With DFT-r2SCAN, we obtain for IrInBiO6 [P-31c, trigonal] (temp. 600 K) a phonon frequency at 50% of cumulative κ_lat (grain size 100 nm) of 53 cm⁻¹ and a phonon frequency at 90% of cumulative κ_lat (grain size 100 nm) of 401 cm⁻¹.

With DFT-r2SCAN, we obtain for Ca3TeO6 [P21/c] (at 600 K) a phonon frequency at 50% of cumulative κ_lat (grain size 100 nm) of 73 cm⁻¹ and a phonon frequency at 90% of cumulative κ_lat (grain size 100 nm) of 290 cm⁻¹.

With r2SCAN+rVV10, we obtain for Ba4SiAs4 [P-43n] (at 300 K) a phonon frequency at 50% of cumulative κ_lat (grain size 100 nm) of 28 cm⁻¹ and a phonon frequency at 90% of cumulative κ_lat (grain size 100 nm) of 62 cm⁻¹.

With r2SCAN+rVV10, we obtain for InSbSe [Cm, monoclinic] (temp. 600 K) a phonon frequency at 50% of cumulative κ_lat (grain size 100 nm) of 37 cm⁻¹ and a phonon frequency at 90% of cumulative κ_lat (grain size 100 nm) of 74 cm⁻¹.